Q: What does r²SCAN give for LaIrGa intermetallic (No. 62)?
A: The mean atomic volume is 20.9 Å3/atom.

Q: What does r²SCAN give for Ca2Ag3Ga2 intermetallic (No. 12)?
A: The elastic stiffness constant C44 is 39.6 GPa, the elastic stiffness constant C55 is 19.2 GPa, the elastic stiffness constant C66 is 28.8 GPa, the elastic stiffness constant C15 is -3.7 GPa, the elastic stiffness constant C25 is -2.8 GPa and the elastic stiffness constant C35 is 11.2 GPa.

Q: What does HSE give for M'-type yttrium orthotantalate ([010], [100] shear strain component = +1.5%)?
A: The frequency of the lowest Γ-point optical mode (negative values denote imaginary frequencies) is 116.2 cm-1.

Q: What does r²SCAN give for YTiNi intermetallic (No. 129)?
A: The Drude plasma frequency is 3.32 eV, the Fermi-surface rms average of vF is 2.85 ×10⁵ m/s, the ρλ is 13.3 ×10⁻¹⁶ Ω m², the ωp,min is 3.02 eV, the Drude plasma energy (maximum over directions) is 3.46 eV and the ρ0λ along the best axis is 12.4 ×10⁻¹⁶ Ω m².